cubic Ca$_{3}$AgO (Pm$\bar{3}$m, No. 221) / r²SCAN / E$_{hull}$ 74 meV atom⁻¹ / atomisation energy per atom 3.74 eV atom⁻¹ / density of states at the Fermi level 0.40 per eV per atom / band-structure Sommerfeld coefficient γ$_{band}$ 4.65 mJ/(mol K²) / mass density 3.65 g/cc
tetragonal Li$_{2}$VO(SO$_{4}$)$_{2}$ (I4cm, No. 108) / r²SCAN+U / 50 K vibrational entropy 22 J/(mol K) / 100 K vibrational entropy 66 J/(mol K) / 200 K vibrational entropy 157 J/(mol K) / 298 K vibrational entropy 237 J/(mol K) / 600 K vibrational entropy 421 J/(mol K) / 1000 K vibrational entropy 582 J/(mol K)
GdNbO4 (C2/c) / r²SCAN, quasi-harmonic to first order, at constant pressure, with the electrons' part, if any / C$_{P}$ (r²SCAN, T = 300 K) 117.0 J/(mol K)
tetragonal VW$_{2}$Al (P4$_{2}$/mmc, No. 131) / r²SCAN / atomisation energy per atom 6.19 eV atom⁻¹ / density of states at the Fermi level 0.39 per eV per atom / band-structure Sommerfeld coefficient γ$_{band}$ 3.68 mJ/(mol K²) / mass density 12.45 g/cc / formation energy with SOC -0.130 eV atom⁻¹
tetragonal MnFeCoNi (I$\bar{4}$m2, No. 119), at 3 GPa / PBEsol+DMFT / coefficient of the T-linear term in the electronic heat capacity 62.56 mJ/(mol K²)
monoclinic Sc$_{2}$Se$_{2}$S (C2/m, No. 12), temperature: 300 / PET-OMAD, anharmonic (SCPH), at 300 K, on a structure that the potential relaxed and DFT didn't / volume at 300 K from SCPH with a machine-learned potential 22.45 A^3/atom / S$_{vib}$ (300 K, SCPH, MLIP) 156.5 J/(mol K)
cubic CaAg$_{5}$ (F$\bar{4}$3m, No. 216) / r²SCAN / E$_{hull}$ 12 meV atom⁻¹ / atomisation energy per atom 2.89 eV atom⁻¹ / density of states at the Fermi level 0.38 per eV per atom / band-structure Sommerfeld coefficient γ$_{band}$ 5.34 mJ/(mol K²) / mass density 8.05 g/cc
Ge$_{9}$Se$_{81}$S$_{10}$ glass (at.%) / r²SCAN+rVV10 (remark: a learned potential made the glass) / S$_{vib}$(300 K) 5.09 k_B per atom / energy of zero-point motion 27.2 meV atom⁻¹